formula, space group, theory, formation energy [eV atom⁻¹], measured
monoclinic Fe2Ni5Pd5, C2/m, DFT-r2SCAN, -0.1, -
tetragonal Ti4ZnAl11, P4mm, DFT-r2SCAN, -0.4, -
cubic Be4Te3O, P-43m, r2SCAN+D4, -0.7, -
cubic NbCoNiAl, F-43m, DFT-r2SCAN, -0.4, -
monoclinic Sc3In3Al2N8, P2/m, r2SCAN+D3(BJ), -1.1, -
monoclinic Pd5Cd, C2/m, DFT-r2SCAN, -0.2, -
orthorhombic CoTe5, Cmmm, DFT-PBEsol, 0.0, -
hexagonal CoS, P63/m, DFT-r2SCAN, -0.4, CoS (α): formation enthalpy = -19.3 kcal/mol (298 K)
orthorhombic BNH3F3, Pbca, r2SCAN+rVV10, -1.9, "formation enthalpy = -1353.9 kJ/mol, or -1.754 eV/atom (single crystal, 298 K)"
cubic MgZrNiIr, F-43m, DFT-r2SCAN, -0.6, -
tetragonal CuAg4Zn5, P4/mmm, DFT-r2SCAN, 0.0, -
rhombohedral Na4GaNp3S8, R-3m, DFT-r2SCAN, -1.6, -
orthorhombic CsCdHSe2, Cmme, r2SCAN+rVV10, -0.8, -
RbAgSb2S4, C2/c, r2SCAN+rVV10, -0.6, -
FeB-type HfB, Pnma, DFT-PBEsol, -0.8, HfB (phase not stated): formation enthalpy = -47 kcal/mol (298 K)
monoclinic SrBiBSe4, C2/m, r2SCAN+rVV10, -0.9, -